Computed values

We ran DFT (PBEsol) on NbZrHf2O8 [Pmm2, orthorhombic] and found that its unit cell volume is 129.4 Å³ and its number of atoms in the cell is 12.
We ran DFT (r2SCAN) on NiHf2Ge2PS [P4/nmm, tetragonal] and found that its cell volume is 223.6 Å³ and its number of formula units Z is 2.